First-principles data

YNaCs2Cl6 (space group Fm-3m) by r2SCAN+rVV10 shifted to the HSE06 gap -> photon energy hν at the 10 per micron onset of direct absorption 6.84 eV, 589 nm absorption coefficient due to k-conserving transitions 0.00 per μm, η_max of an ideal 0.5 μm thick solar cell (direct transitions only) 0.0 %
elpasolite CrNaRb2F6 by r2SCAN+U shifted to the HSE06 gap -> photon energy hν at the 10 per micron onset of direct absorption 8.61 eV, 589 nm absorption coefficient due to k-conserving transitions 0.00 per μm, η_max of an ideal 0.5 μm thick solar cell (direct transitions only) 0.0 %